Calculations on Cu3(PO4)F3 (R3) with DFT-r2SCAN yield a unit cell volume (hexagonal axes) of 473.6 Å³ and a number of atoms in the cell of 33.

With DFT-r2SCAN, we obtain for Au5Mg3 (P4/mmm, tetragonal) a volume of the conventional unit cell of 140.1 Å³ and a number of formula units Z of 1.